First-principles data

| Formula | Space group | Method | Result |
|---|---|---|---|
| tetragonal diplatinum silicide | - | WC | cell volume (6 atoms) 92.64 Å³ |
| CuGeSb | P213 | HISS | cell volume 234.0 Å³; number of formula units Z 4 |
| Ca4Al6O13 (C4A3) | I-43m | TM | cell volume (46 atoms) 685.4 Å³ |
| NiCu2Pt | P4/mmm | r2SCAN-L | cell volume (4 atoms) 50.14 Å³; volume per atom 12.54 Å³ |
| SbGaNAs | Pm | PET-OMat-S (machine-learned potential) | cell volume (16 atoms) 321.0 Å³ |
| MgNH (magnesium imide) | P4/nmm | r2SCAN | cell volume 68.10 Å³; number of formula units Z 2 |
| TiNiGe | Pnma | rev-vdW-DF2 | cell volume 167.9 Å³; number of formula units Z 4; volume per atom 13.99 Å³ |
| ScMg2 | Cmmm | r2SCAN | cell volume 276.4 Å³; number of atoms in the cell 12 |